{"formula": "monoclinic Hf₂IrSi₂", "sg": "C2/m, monoclinic", "xc": "r²SCAN", "average nearest-neighbor distance at the 4-coordinate Ir site [Å]": 2.405}